Simulation summary

* SnMo6S8 [R-3]: DFT (PBEsol) intrinsic London penetration depth 146 nm, ξ0 (clean limit) 14 nm, relative spread of the superconducting gap Δk across the Fermi surface 14 %